Simulation summary

r2SCAN+rVV10 run on OsCs3N3 in P63/m, No. 176 finished: ΔE(VB1–VB2) = 0.04 eV
r2SCAN + spin-orbit coupling run on Cu3Pd4Ni2 in C2/m, No. 12 finished: orbital moment μL of Ni for b-axis magnetisation = 0.075 μ_B